La12Bi3PdSe8 (C2/m) / r²SCAN+rVV10 / unit-cell volume 1444 Å³ / number of atoms in the cell 48
Bi$_2$In$_4$PSb (P$\bar{4}$m2, no. 115) / HSE06 / unit cell volume 272.3 Å³ / number of formula units Z 1
GaInO$_3$ II / r²SCAN+rVV10 / unit-cell volume 114.2 Å³ / number of formula units Z 2
KNa2Au3As2 (R-3m) / PBEsol+D3 / cell volume (hexagonal axes) 548.5 Å³ / number of formula units Z 3
Ag$_2$Bi$_2$S$_3$Se (R$\bar{3}$m, no. 166) / r2SCAN / conventional cell volume (hexagonal axes) 1107 Å³ / number of formula units Z 6
Ag$_4$Mg$_3$Sc (Im$\bar{3}$m, no. 229) / PET-MAD-S 1.6 (machine-learned potential) / conventional cell volume 298.6 Å³ / number of formula units Z 2 / volume per atom 18.66 Å³
FeNiO$_3$ (R$\bar{3}$, no. 148) / CHGNet 0.3.0 (machine-learned potential) / cell volume V (hexagonal axes, Z = 6) 305.9 Å³ / volume per atom 10.20 Å³
Pb$_4$S$_3$Se (Pmmm, no. 47) / r2SCAN / volume of the unit cell 219.1 Å³ / number of formula units Z 1 / volume per atom 27.39 Å³